YBr4O(ClO2) in #7 by r²SCAN → unit-cell volume 436.5 Å³, number of formula units Z 2